compound  space group  method  result
H4NiSr2  I4/mmm  PET-OMat-S (machine-learned potential)  unit cell volume 203.7 Å³; number of formula units Z 2
HRh2  R-3m  r²SCAN  unit cell volume (hexagonal axes, 9 atoms) 90.27 Å³
potassium tetracyanocadmate (K2Cd(CN)4)  Fd-3m  RPBE  unit cell volume 2394 Å³; number of atoms in the cell 88; volume per atom 27.20 Å³
AlTa6Ti8  R-3  PET-MAD-S 1.6 (machine-learned potential)  unit cell volume (hexagonal axes) 789.6 Å³; number of atoms in the cell 45
N16Nb13  Pm-3n  r²SCAN  unit cell volume (58 atoms) 650.2 Å³
Fe3Mn3Ni4  P4/mmm  MEAM (force field)  unit cell volume (10 atoms) 116.9 Å³
Ag2CsRbSe2  P4mm  LDA  unit cell volume 160.0 Å³; number of formula units Z 1
Cd2MgTe4Zn  I-4  r2SCAN+rVV10  unit cell volume (16 atoms) 520.6 Å³